According to DFT-r2SCAN, Fe5Ni3 (P4/mmm) has a total magnetic moment of 16.1 μB per formula unit.
According to DFT-r2SCAN, LuRu₂Al (Fm3̄m) has a total magnetic moment of 0.00 μB per formula unit.
At the revTPSS level, TiTa2WCo8 (P3m1) (remark: another spin order may be lower) shows a total magnetic moment of 4.95 μB per formula unit.
At the DFT-r2SCAN level, L10 MnAl shows a total magnetic moment of 0.00 μB per formula unit.
According to DFT-r2SCAN, Gd3As2Te (P-3m1) (remark: the magnetic order is undecided) has a total magnetic moment of 0.00 μB per formula unit.
At the DFT-r2SCAN level, KBaVO3(SeO3) (Pbcm) shows a total magnetic moment of 0.00 μB per formula unit.
At the DFT-r2SCAN level, BaTi₂VCo₃Sb₄ (R3m) shows a total magnetic moment of 0.01 μB per formula unit.
At the DFT-PBEsol level, NiPd₅ (C2/m) shows a total magnetic moment of 2.72 μB per formula unit.